Computed values

Sn6SSe3Te2 in P3m1 by HSE06 → computed smallest direct gap 0.328 eV
Ca5TeSe4 in Immm by TASK → computed smallest direct gap 3.207 eV
La2Mg5Zn12 in R-3m by r2SCAN → permittivity at 633 nm (ε1) -14, permittivity at 633 nm (ε2) 32
Ba6WH6O6 in R-3 by r2SCAN+rVV10 → electrons' distance to the next band at their edge 0.89 eV, holes' least distance to the next band, among the states near their edge 0.61 eV, hole mass in the lightest direction 0.78 mₑ, hole mass in the heaviest direction 1.22 mₑ, distance from the holes' edge to the other spin's 0.00 eV, holes' distance to the next band at their edge 0.80 eV
Hf2AlSi2 in Immm by HSE06 → lowest optical phonon at the zone centre (negative if imaginary) 95.86 cm⁻¹
La2GeAt2 in P-3m1, #164 by HSE06 → computed band gap 0.63 eV
AlPtTi in P-62m, #189 by r2SCAN → nearest neighbours (Pt–Al) 2.53 Å, nearest neighbours (Ti–Pt) 2.73 Å
Bi2OS2 in Cmme, Sb substituting for S (4-fold site), 1 in 12 by r2SCAN+D3(BJ) → computed gap between filled and empty levels 0.000 eV
SnGaMgY in Pmmm, #47 by r2SCAN → nearest neighbours (Mg–Sn) 3.11 Å, nearest neighbours (Y–Ga) 3.11 Å
PtTi3C in Cmcm, #63 by r2SCAN → reflectance (450 nm) 43 %, reflectance (550 nm) 52 %, reflectance (633 nm) 56 %, reflectance (650 nm) 55 %
Ca3BCNBr2 in Pnma, #62 by r2SCAN → mean electron effective mass 0.90 electron masses
Ga3MnNb2 in R-3m, #166 by r2SCAN → mean Bader charge (Nb) 0.67 e, mean Bader charge (Mn) 0.05 e, mean Bader charge (Ga) -0.46 e